Q: What does DFT-r2SCAN give for Sc10As3Te3 (P-62m)?
A: The unit cell volume is 336.2 Å³ and the number of formula units Z is 1.

Task: estimate the MACE-MPA-0 (machine-learned potential) result for TiTaGe (I4/mmm, #139).
Answer: unit-cell volume 207.7 Å³ and number of atoms in the cell 12

Q: What does r²SCAN+rVV10 give for TbAgTe₂ (P-42₁m, #113)?
A: The conventional cell volume (Z = 2) is 235.4 Å³.

Q: What does MACE-MPA-0+D3(BJ) (machine-learned potential) give for Sc2ZnHfO6 (R3)?
A: The cell volume (hexagonal axes, 30 atoms) is 351.7 Å³.

Task: estimate the DFT-PBEsol result for ordered TiGe₀.₅Si₁.₅ (Pmm2, #25).
Answer: cell volume V 85.71 Å³, number of atoms in the cell 6 and volume per atom 14.29 Å³

Task: estimate the DFT-r2SCAN result for BaSr₄Sc₁₀Zr₁₀Sb₁₀S₅ (I4/m, #87).
Answer: unit cell volume 1949 Å³, number of formula units Z 2 and volume per atom 24.36 Å³

Task: estimate the PET-OMat-S (machine-learned potential) result for MoRu4Co (P-6m2).
Answer: unit cell volume (6 atoms) 81.98 Å³ and volume per atom 13.66 Å³

Q: What does DFT-HSE06 give for Cd₃S₂O (Cc, #9)?
A: The unit cell volume is 527.6 Å³ and the number of formula units Z is 4.

Q: What does DFT-PBE give for Sn₃Ge₃Si₄ (Imm2, #44)?
A: The volume of the conventional unit cell is 515.7 Å³ and the number of formula units Z is 2.

Q: What does DFT-r2SCAN give for LiTe₂O₆ (Fd-3m, #227)?
A: The unit cell volume (Z = 8) is 1110 Å³.

Q: What does DFT-PBE give for Sn₃STe₂ (I4/mmm, #139)?
A: The cell volume V (12 atoms) is 362.4 Å³.

Task: estimate the DFT-r2SCAN result for LuMgPd2 (P4/mmm).
Answer: unit cell volume (4 atoms) 72.12 Å³

Task: estimate the PET-OMat-S (machine-learned potential) result for Hf₃Al (Pm-3n, #223).
Answer: volume of the conventional unit cell (8 atoms) 164.7 Å³

Q: What does PET-OMAD-S (machine-learned potential) give for ferroelectric LiTaO3 (R3c)?
A: The conventional cell volume (hexagonal axes) is 314.7 Å³ and the number of atoms in the cell is 30.

Task: estimate the rigid-ion Morse (force field) result for ordered Mg₀.₇₅Zn₀.₂₅O (R-3m, #166).
Answer: unit cell volume (hexagonal axes) 225.7 Å³ and number of atoms in the cell 24

Q: What does DFT-r2SCAN give for KCu2NbSe4 (Ama2)?
A: The unit cell volume (Z = 4) is 838.1 Å³ and the volume per atom is 26.19 Å³.

Q: What does DFT-PBEsol give for ZnCdTi₂O₆ (R3, #146)?
A: The cell volume (hexagonal axes) is 329.3 Å³ and the number of atoms in the cell is 30.

Task: estimate the DFT-PBE result for LaVGe₃ (P6₃/mmc, #194).
Answer: volume of the conventional unit cell 195.4 Å³ and number of atoms in the cell 10

Q: What does DFT (LDA) give for zinc-blende SiGe?
A: The unit cell volume is 168.6 Å³, the number of formula units Z is 4 and the volume per atom is 21.08 Å³.

Task: estimate the r²SCAN+rVV10 result for chalcopyrite CdSnP2 (I-42d).
Answer: unit cell volume 403.5 Å³ and number of atoms in the cell 16

Task: estimate the optB86b-vdW result for CaCo2BP (I4mm).
Answer: volume of the conventional unit cell 131.8 Å³ and number of atoms in the cell 10

Task: estimate the r²SCAN+U+rVV10 result for Fr₃CoCl₅ (I4/mcm, #140).
Answer: unit cell volume (36 atoms) 1255 Å³

Q: What does DFT-PBEsol give for hcp In (P63/mmc)?
A: The volume of the conventional unit cell (2 atoms) is 51.46 Å³.

Q: What does DFT-r2SCAN give for TaTi₂C₃ (P-3m1, #164)?
A: The unit cell volume (Z = 1) is 62.92 Å³.